r²SCAN with HSE06 band edges predicts that V_Mg in tetragonal MgGa₂SiN₄ (I4̄2m) (remark: further charges may be stable) has a transition level above valence band (+1/0) of 1.05 eV, a transition level below conduction band (+1/0) of 3.14 eV, a transition level above valence band (-1/-2) of 2.08 eV and a transition level below conduction band (-1/-2) of 2.12 eV.

r²SCAN+rVV10 with HSE06 band edges predicts that Sr_Ag in tetragonal AgCuCdSnSe₄ (I4̄) has a transition level above valence band (+1/0) of 0.61 eV and a transition level below conduction band (+1/0) of 0.01 eV.

PBE0 gives Sn_In-W_In in monoclinic IGZO (P2/m) (ordered arrangement of the alloy atoms) a transition level above valence band (+3/+2) of 2.65 eV.

r²SCAN with HSE06 band edges predicts that O_P in rhombohedral HgGa₄P₄Se (R3m) (site 3a: 0 0 0.05) has a transition level above valence band (+1/-1) of 0.67 eV and a transition level below conduction band (+1/-1) of 0.97 eV.

HSE06 predicts that Cr_Mg in tetragonal AgMg₂AlSe₄ (I4̄2m) has a transition level above valence band (+1/0) of 0.50 eV, a transition level below conduction band (+1/0) of 2.41 eV, a transition level above valence band (0/-1) of 2.42 eV and a transition level below conduction band (0/-1) of 0.49 eV.

HSE06 gives V_O in rhombohedral Ba₂Mg(BO₃)₂ (R3̄m) a transition level above valence band (+2/+1) of 2.69 eV, a transition level below conduction band (+2/+1) of 3.92 eV, a transition level above valence band (+1/0) of 3.24 eV, a transition level below conduction band (+1/0) of 3.37 eV, a transition level above valence band (0/-1) of 5.11 eV and a transition level below conduction band (0/-1) of 1.49 eV.

r²SCAN with HSE06 band edges gives S on F's site in CaF2 (Pnma) (site 4c at 0.48 0.25 0.84) (remark: further charges may be stable) a transition level above valence band (0/-1) of 4.65 eV and a transition level below conduction band (0/-1) of 5.37 eV.

DD-RSH-CAM gives P_S in rhombohedral magnesium sulfide (R3m) (site 3a: 0 0 0.31) (remark: further charges may be stable) a transition level above valence band (+3/+2) of 1.26 eV, a transition level below conduction band (+3/+2) of 4.34 eV, a transition level above valence band (+2/+1) of 1.64 eV, a transition level below conduction band (+2/+1) of 3.96 eV, a transition level above valence band (+1/0) of 2.03 eV and a transition level below conduction band (+1/0) of 3.58 eV.

r²SCAN+rVV10 with HSE06 band edges predicts that Cuᵢ in rhombohedral bismuth triiodide (R3̄) (remark: further charges may be stable) has a transition level above valence band (+2/+1) of 0.68 eV, a transition level below conduction band (+2/+1) of 2.41 eV, a transition level above valence band (+1/-1) of 2.23 eV and a transition level below conduction band (+1/-1) of 0.85 eV.

HSE06 gives Inᵢ in monoclinic Ba₃In₂P₄ (C2/c) (remark: further charges may be stable) a transition level above valence band (+3/+1) of 0.73 eV, a transition level below conduction band (+3/+1) of 1.09 eV, a transition level above valence band (+1/0) of 1.48 eV, a transition level below conduction band (+1/0) of 0.34 eV, a transition level above valence band (0/-1) of 1.66 eV and a transition level below conduction band (0/-1) of 0.16 eV.

HSE06 gives Sn on In's site in Sc4In2O9 (P-3c1) a transition level above valence band (+1/-1) of 4.36 eV and a transition level below conduction band (+1/-1) of 1.07 eV.

DD-RSH-CAM predicts that V_Cu in stannite-type Cu₂CdGeTe₄ has a transition level above valence band (0/-1) of 0.04 eV and a transition level below conduction band (0/-1) of 0.77 eV.

DD-RSH-CAM gives interstitial H in SnPO3F (P21/c) a transition level above valence band (+1/-1) of 3.13 eV and a transition level below conduction band (+1/-1) of 2.76 eV.

r²SCAN with HSE06 band edges gives Hfᵢ in rutile hafnium oxide (P4₂/mnm) (remark: further charges may be stable) a transition level above valence band (+4/+3) of 3.81 eV, a transition level below conduction band (+4/+3) of 1.83 eV, a transition level above valence band (+3/+2) of 3.92 eV, a transition level below conduction band (+3/+2) of 1.72 eV, a transition level above valence band (+2/+1) of 4.64 eV and a transition level below conduction band (+2/+1) of 1.00 eV.

r²SCAN+rVV10 with HSE06 band edges gives V_Te in tetragonal ordered AgIn₀.₅Ga₀.₅Te₂ (I4̄) a transition level above valence band (+2/0) of 0.16 eV, a transition level below conduction band (+2/0) of 0.97 eV, a transition level above valence band (0/-1) of 0.49 eV, a transition level below conduction band (0/-1) of 0.64 eV, a transition level above valence band (-1/-2) of 0.88 eV and a transition level below conduction band (-1/-2) of 0.25 eV.

r²SCAN+rVV10 with HSE06 band edges gives F_Se in orthorhombic BaCuScTe₂Se (Cmcm) (remark: further charges may be stable) a transition level above valence band (+1/0) of 1.00 eV and a transition level below conduction band (+1/0) of 0.02 eV.

HSE06 gives Cl_O in triclinic tin(IV) iodate (P1̄) (2i position, fractional coordinates 0.27, 0.14, 0.55) a transition level above valence band (+1/-1) of 2.61 eV and a transition level below conduction band (+1/-1) of 1.60 eV.

HSE06 predicts that F on S's site in HgZnS2 (Pmn21) (site 2a at 0 0.11 0.61) has a transition level above valence band (+1/-1) of 1.38 eV and a transition level below conduction band (+1/-1) of 0.12 eV.

r²SCAN with HSE06 band edges predicts that Sb_Ge in chalcopyrite magnesium germanium phosphide has a transition level above valence band (+1/0) of 1.64 eV, a transition level below conduction band (+1/0) of 0.47 eV, a transition level above valence band (0/-1) of 1.84 eV and a transition level below conduction band (0/-1) of 0.27 eV.

HSE06 predicts that N on Se's site in zinc-blende CdSe (F-43m) has a transition level above valence band (0/-1) of 0.25 eV and a transition level below conduction band (0/-1) of 1.27 eV.

r²SCAN+rVV10 with HSE06 band edges gives Hᵢ in monoclinic YSbSe₃ (P2₁/m) a transition level above valence band (+1/-1) of 0.71 eV and a transition level below conduction band (+1/-1) of 0.63 eV.

HSE06 gives Fe_Mg in tetragonal ordered MgSe₀.₂S₀.₈ (I4/mmm) (site 2a: 0 0 0) a transition level above valence band (+1/0) of 0.74 eV, a transition level below conduction band (+1/0) of 2.77 eV, a transition level above valence band (0/-1) of 3.18 eV and a transition level below conduction band (0/-1) of 0.34 eV.

HSE06 gives Yᵢ in triclinic Y₄Hf₃O₁₂ (P1̄) a transition level above valence band (+3/+1) of 4.74 eV and a transition level below conduction band (+3/+1) of 1.37 eV.

r²SCAN with HSE06 band edges gives Al_Ti in titanium dioxide(B) (4i position, fractional coordinates 0.19, 0, 0.78) (remark: further charges may be stable) a transition level above valence band (0/-1) of 1.13 eV and a transition level below conduction band (0/-1) of 3.24 eV.

r²SCAN+rVV10 with HSE06 band edges predicts that Br_S in 2H-molybdenum disulfide (P6₃/mmc) has a transition level above valence band (+1/0) of 0.99 eV, a transition level below conduction band (+1/0) of 0.48 eV, a transition level above valence band (0/-1) of 1.39 eV and a transition level below conduction band (0/-1) of 0.09 eV.

PBE0 gives Be on Ga's site next to N on O's site in β-Ga2O3 (C2/m) (remark: Be_Ga–N_O(+6) has rearranged away from the named sites; the host may rearrange around Be_Ga–N_O(+6); Be_Ga–N_O(+6) may not be converged; Be_Ga–N_O(+4) has rearranged away from the named sites; Be_Ga–N_O(+4) may not be converged; the host may rearrange around Be_Ga–N_O(+4)) a transition level above valence band (+6/+4) of 0.89 eV.

HSE06 gives O on N's site in MgSnN2 (Pna21) (site 4a at 0.08 0.62 0.38) a transition level above valence band (+1/0) of 2.24 eV and a transition level below conduction band (+1/0) of 0.03 eV.

r²SCAN+rVV10 with HSE06 band edges predicts that N on S's site in AgScP2S6 (P-31c) (remark: further charges may be stable) has a transition level above valence band (0/-1) of 0.87 eV and a transition level below conduction band (0/-1) of 2.09 eV.

HSE06 gives a substitutional praseodymium impurity at the indium site in Mg₂In₂Se₅ (P-3m1, #164) (remark: 4f levels left out) a transition level above valence band (+2/0) of 0.16 eV and a transition level below conduction band (+2/0) of 1.29 eV.

HSE06 predicts that F_O-V_O in periclase (magnesium oxide) has a transition level above valence band (+3/+2) of 2.16 eV, a transition level below conduction band (+3/+2) of 4.38 eV, a transition level above valence band (+2/+1) of 3.30 eV and a transition level below conduction band (+2/+1) of 3.24 eV.

HSE06 predicts that B_Si in low carnegieite (NaAlSiO₄) (site 4a: 0.22 0.05 0.37) (remark: further charges may be stable) has a transition level above valence band (+1/0) of 0.48 eV, a transition level below conduction band (+1/0) of 6.04 eV, a transition level above valence band (0/-1) of 2.02 eV and a transition level below conduction band (0/-1) of 4.50 eV.

HSE06 predicts that Zn_Si in kesterite Ag₂ZnSiSe₄ has a transition level above valence band (0/-1) of 0.40 eV, a transition level below conduction band (0/-1) of 1.57 eV, a transition level above valence band (-1/-2) of 0.91 eV and a transition level below conduction band (-1/-2) of 1.06 eV.